Computed values

| Crystal | Symmetry | Theory | Result |
|---|---|---|---|
| Pb2In | I4/mmm | PBE | unit-cell volume 186.0 Å³; number of atoms in the cell 6 |
| TiPt6Sn | P4/mmm | optB88-vdW | unit-cell volume 129.3 Å³; number of formula units Z 1 |
| K2AuGaCl6 | Fm-3m, #225 | PET-MAD-S 1.6 (machine-learned potential) | unit-cell volume 1032 Å³; number of formula units Z 4; volume per atom 25.81 Å³ |
| In2ZrSe2 | P-3m1, #164 | r²SCAN+rVV10 | unit-cell volume 127.5 Å³; number of atoms in the cell 5 |
| VRuPtAu | Pmmm, #47 | SevenNet-l3i5 (machine-learned potential) | unit-cell volume 60.18 Å³; number of formula units Z 1; volume per atom 15.05 Å³ |
| Hf2GaC | P63/mmc, #194 | PBEsol | unit-cell volume (8 atoms) 127.4 Å³ |
| ilmenite-type CaSnO3 | - | SevenNet-0 (machine-learned potential) | unit-cell volume (hexagonal axes) 415.7 Å³; number of formula units Z 6 |
| SiSn | Cm | LDA | unit-cell volume (12 atoms) 314.8 Å³ |
| GeSiO4 | I-4, #82 | SevenNet-0 (machine-learned potential) | unit-cell volume 192.7 Å³; number of formula units Z 2 |
| BaMn2As2 | I4/mmm, #139 | BEEF-vdW | unit-cell volume 233.3 Å³; number of atoms in the cell 10 |
| Y2GaSb4 | P-4m2, #115 | r2SCAN | unit-cell volume (7 atoms) 191.1 Å³; volume per atom 27.31 Å³ |
| LiTl3F6 | Fm-3m, #225 | r2SCAN | unit-cell volume (40 atoms) 612.0 Å³ |
| Zr6Zn23 | Fm-3m, #225 | r2SCAN | unit-cell volume 1801 Å³; number of formula units Z 4 |
| Cs2HgSn3S8 | P212121, #19 | optB86b-vdW | unit-cell volume 1682 Å³; number of atoms in the cell 56 |
| C14H4Se12 | P21, #4 | rVV10 | unit-cell volume 1072 Å³; number of atoms in the cell 60 |
| Hg2GeSiAs4 | I-4, #82 | r²SCAN+rVV10 | unit-cell volume 391.2 Å³; number of formula units Z 2 |
| ZnSbO2Cl | P4mm | r²SCAN+D4 | unit-cell volume (Z = 1) 85.60 Å³ |
| Tl2Hg3Se4 | C2/c, #15 | r²SCAN0 | unit-cell volume (Z = 4) 1058 Å³ |
| Li2GeSe3 | Imm2, #44 | r2SCAN | unit-cell volume 283.0 Å³; number of atoms in the cell 12 |
| DyZr3N2 | Pmma, #51 | r2SCAN | unit-cell volume (Z = 8) 839.5 Å³ |
| ordered Mg0.75Zn0.25O | P-6m2, #187 | SevenNet-l3i5 (machine-learned potential) | unit-cell volume (8 atoms) 91.93 Å³ |
| Zn2Sn2P2BiSb | P1, #1 | rMS-RPBEl | unit-cell volume 222.1 Å³; number of formula units Z 1 |
| Fe5In | P-3m1 | PBEsol | unit-cell volume 74.89 Å³; number of formula units Z 1 |
| wurtzite ZnO | - | LDA | unit-cell volume (4 atoms) 46.07 Å³ |